DFT results

At the HSE06 hybrid DFT level, Ca2BiSb2 (space group Immm, no. 71) shows a volume of the unit cell of 304.1 Å³, a number of formula units Z of 2 and a volume per atom of 30.41 Å³. According to DFT (PBEsol), CaCu5 (space group P6/mmm, no. 191) has a volume of the conventional unit cell (6 atoms) of 86.84 Å³. According to DFT (PBEsol), Sc2AlN3 (space group Cmc21, no. 36) has a unit-cell volume (24 atoms) of 289.8 Å³. According to DFT (PBEsol), CrNbN2 (space group Cm, no. 8) has a unit cell volume of 76.51 Å³ and a number of atoms in the cell of 8. According to r2SCAN meta-GGA, ScZnAl (space group P63/mmc, no. 194) has a volume of the unit cell (Z = 2) of 106.0 Å³. According to r2SCAN+rVV10, Cs2PdBr5 (space group I4/mmm, no. 139) has a unit cell volume of 1168 Å³ and a number of atoms in the cell of 32. At the DFT (PBE) level, Ta2NbN3 (space group P-62m, no. 189) shows a volume of the conventional unit cell of 131.0 Å³ and a number of formula units Z of 2. According to DFT (PBE), ZnAl2PbO6 (space group P-6m2) has a unit-cell volume of 119.3 Å³, a number of formula units Z of 1 and a volume per atom of 11.93 Å³.